Computed values

We ran r2SCAN with HSE06 band edges on S incorporated on the O sublattice in α-PbO2-type GeO2 (remark: further charges may be stable) and found that its (3+/2+) CTL above the VBM is 0.42 eV, its (3+/2+) CTL below the CBM is 3.56 eV, its (2+/0) CTL above the VBM is 2.10 eV and its (2+/0) CTL below the CBM is 1.88 eV.
We ran DD-RSH-CAM on Si on Sb's site in SrSb2F12 [P-1] (remark: further charges may be stable) and found that its (0/−) CTL above the VBM is 5.25 eV and its (0/−) CTL below the CBM is 6.30 eV.
We ran r2SCAN with HSE06 band edges on H in an interstitial position in 6H-SiC [#186] and found that its (+/−) CTL above the VBM is 1.80 eV and its (+/−) CTL below the CBM is 1.12 eV.
We ran r2SCAN with HSE06 band edges on a N interstitial in ZrMgN2 [#166] (remark: further charges may be stable) and found that its (3+/2+) CTL above the VBM is 0.35 eV, its (3+/2+) CTL below the CBM is 1.69 eV, its (2+/+) CTL above the VBM is 0.81 eV, its (2+/+) CTL below the CBM is 1.23 eV, its (+/−) CTL above the VBM is 1.32 eV and its (+/−) CTL below the CBM is 0.72 eV.
When Li incorporated on the Ca sublattice in SnPtCa2O6 [#14] is calculated with r2SCAN with HSE06 band edges (remark: further charges may be stable), the (0/−) CTL above the VBM is 0.45 eV and the (0/−) CTL below the CBM is 2.31 eV.
When a vacant O site in Li3SbO4 [#13] (4g (0.26, 0.14, 0.02)) is calculated with HSE06 (remark: further charges may be stable), the (2+/0) CTL above the VBM is 2.44 eV and the (2+/0) CTL below the CBM is 2.71 eV.
When the complex formed by Mg incorporated on the Hf sublattice and Ta incorporated on the Hf sublattice in monoclinic HfO2 [#14] is calculated with PBE0, the (−/2−) CTL above the VBM is 5.43 eV and the (2−/3−) CTL above the VBM is 6.03 eV.
When O vacancy in ZrGeO4 [I41/a] is calculated with r2SCAN with HSE06 band edges (remark: further charges may be stable), the (2+/0) CTL above the VBM is 2.84 eV and the (2+/0) CTL below the CBM is 2.94 eV.
We ran r2SCAN+rVV10 with HSE06 band edges on a vacant In site in InMg2AgTe4 [#121] and found that its (0/−) CTL above the VBM is 0.92 eV, its (0/−) CTL below the CBM is 1.14 eV, its (2−/3−) CTL above the VBM is 1.73 eV and its (2−/3−) CTL below the CBM is 0.33 eV.
When a vacant O site in Sc2TeO6 [#136] (Wyckoff 4f, x = 0.29, y = 0.29, z = 0) is calculated with DD-RSH-CAM (remark: further charges may be stable), the (2+/+) CTL above the VBM is 2.88 eV, the (2+/+) CTL below the CBM is 3.07 eV, the (+/0) CTL above the VBM is 2.99 eV and the (+/0) CTL below the CBM is 2.96 eV.
When a Zn-on-Mg antisite defect in ZnHgMg2S4 [#121] is calculated with HSE06, the (2+/0) CTL above the VBM is 0.20 eV and the (2+/0) CTL below the CBM is 2.58 eV.
We ran HSE06 on Sr incorporated on the Ag sublattice in AgLaCaTe3 [#11] and found that its (+/0) CTL above the VBM is 1.23 eV and its (+/0) CTL below the CBM is 0.03 eV.
When Br incorporated on the Se sublattice in Ba2P2Se6 [#14] (site multiplicity 4, Wyckoff letter e, coordinates 0.33 0.52 0.26) is calculated with HSE06 (remark: further charges may be stable), the (+/−) CTL above the VBM is 1.53 eV and the (+/−) CTL below the CBM is 1.60 eV.
When the complex formed by Fe incorporated on the Ga sublattice and Hf incorporated on the Ga sublattice in beta-Ga2O3 is calculated with PBE0, the (+/0) CTL above the VBM is 3.60 eV.
We ran HSE06 on the complex formed by Ga incorporated on the Al sublattice and Mg incorporated on the Al sublattice in corundum (Al2O3) (remark: some electrons of Ga_Al–Mg_Al(-3) may be the host's own) and found that its (−/3−) CTL above the VBM is 7.86 eV and its (−/3−) CTL below the CBM is 0.24 eV.
We ran DD-RSH-CAM on F incorporated on the O sublattice in RbH2PO3 [#14] (site multiplicity 4, Wyckoff letter e, coordinates 0.45 0.51 0.85) (remark: further charges may be stable) and found that its (+/−) CTL above the VBM is 7.21 eV and its (+/−) CTL below the CBM is 3.99 eV.
When a vacant Sr site in amorphous SrTiO3 (site average) is calculated with HSE06 (remark: this method failed its lab check; a learned potential made the glass), the (0/−) CTL above the VBM is 2.00 eV, the (0/−) CTL below the CBM is 2.81 eV, the (−/2−) CTL above the VBM is 1.32 eV, the (−/2−) CTL below the CBM is 3.48 eV, the (0/2−) CTL above the VBM is 1.66 eV and the (0/2−) CTL below the CBM is 3.15 eV.
When Y vacancy in SrY2O4 [Cmcm] is calculated with HSE06, the (3+/2+) CTL above the VBM is 0.56 eV, the (3+/2+) CTL below the CBM is 4.14 eV, the (2+/+) CTL above the VBM is 0.84 eV, the (2+/+) CTL below the CBM is 3.86 eV, the (+/0) CTL above the VBM is 1.03 eV and the (+/0) CTL below the CBM is 3.67 eV.
We ran HSE06 on a Zn-on-Se antisite defect in Be3ZnSe4 [#215] and found that its (2+/+) CTL above the VBM is 1.48 eV, its (2+/+) CTL below the CBM is 2.08 eV, its (+/0) CTL above the VBM is 2.14 eV, its (+/0) CTL below the CBM is 1.42 eV, its (0/−) CTL above the VBM is 2.47 eV and its (0/−) CTL below the CBM is 1.09 eV.
We ran r2SCAN with HSE06 band edges on Sr vacancy in Sr2YTaO6 [P21/c] and found that its (−/2−) CTL above the VBM is 1.36 eV and its (−/2−) CTL below the CBM is 4.12 eV.
When Mg incorporated on the In sublattice in InAgTeS [#9] is calculated with r2SCAN+rVV10 with HSE06 band edges, the (0/−) CTL above the VBM is 0.04 eV and the (0/−) CTL below the CBM is 1.11 eV.
When Nd incorporated on the Ca sublattice in orthorhombic CaKF3 [#62] is calculated with DD-RSH-CAM (remark: 4f levels left out), the (+/0) CTL above the VBM is 11.39 eV, the (+/0) CTL below the CBM is 1.93 eV, the (0/−) CTL above the VBM is 11.98 eV and the (0/−) CTL below the CBM is 1.34 eV.
We ran DD-RSH-CAM on a Li-on-In antisite defect in In2Li2SiSe6 [#9] (Wyckoff site 4a, x = 0.34, y = 0.07, z = 0.01) (remark: further charges may be stable) and found that its (0/2−) CTL above the VBM is 1.35 eV and its (0/2−) CTL below the CBM is 1.65 eV.
When a Si-on-Be antisite defect in SnBe2SiAs4 [#82] (Wyckoff site 2a, x = 0, y = 0, z = 0) is calculated with HSE06 (remark: further charges may be stable), the (2+/+) CTL above the VBM is 1.19 eV, the (2+/+) CTL below the CBM is 0.12 eV, the (+/0) CTL above the VBM is 1.29 eV and the (+/0) CTL below the CBM is 0.03 eV.